Computed values

formula	symmetry	theory	average static dielectric constant	average polar optical phonon (POP) energy [meV]	⟨ħω_ph⟩ [meV]
Cd4Te3Se	Pmm2	r2SCAN meta-GGA	10.5	22	13